AM05+SOC run on Co2PtNi (I4/mmm) (remark: another spin order may be lower) finished: total magnetic moment per formula unit = 4.54 μB
DFT (r2SCAN) run on TaRu3C (Pm-3m) finished: total magnetic moment per formula unit = 0.00 μB
r2SCAN+U+rVV10 run on RbNiAsBr6 (P312) finished: net moment = 2.00 μB/formula unit
DFT (PBEsol) run on MnS (manganese monosulfide) (Fm-3m) (remark: not the ground state; doubtful) finished: net moment per formula unit = 4.22 μB
r2SCAN+SOC run on RbMoF6 (R-3) (remark: another spin order may be lower) finished: total spin moment per formula unit = 0.99 μB
hybrid DFT (HSE06) run on BaCuSeF (P4/nmm) finished: total magnetic moment per formula unit = 0.00 μB
DFT (r2SCAN) run on Y3Co4Ge2Si2 (I4/mmm) finished: net moment per formula unit = 0.51 μB
DFT (r2SCAN) run on Li2FeO3 (Cmc21) finished: magnetic moment = 0.00 μB per formula unit
DFT (r2SCAN) run on Pb4Ti3VO12 (I4mm) (remark: the magnetic order is undecided) finished: magnetic moment = 0.00 μB per formula unit
PBE+U run on AgCrSe2 (silver chromium diselenide) (R3m) (remark: other calculations of this phase find no net moment) finished: magnetic moment = 3.0 μB/formula unit
r2SCAN+rVV10 run on MgAlPSe (Pmn21) finished: total magnetic moment per formula unit = 0.00 μB
DFT (r2SCAN) run on Ga4BiSb3 (R3m) finished: net moment per formula unit = 0.00 μB
r2SCAN+rVV10 run on CsCuCl3 (cesium trichlorocuprate(II)) (P6122) finished: magnetic moment per formula unit = 0.00 μB
DFT (PBE) run on Ca2RuO4 (I4/mmm) finished: total spin moment per formula unit = 0.27 μB
DFT (r2SCAN) run on Sc2(CN2)3 (scandium carbodiimide) (R-3c) finished: magnetic moment = 0.00 μB/formula unit
DFT (r2SCAN) run on Ti2ReC3 (P63/mmc) finished: total spin moment = 0.00 μB/formula unit